Crystal & Symmetry & Theory & Calculated VBM–CBM gap [eV] \\
\hline
indium aluminum telluride In3AlTe6 & Cm & r2SCAN+D3(BJ) & 0.1 \\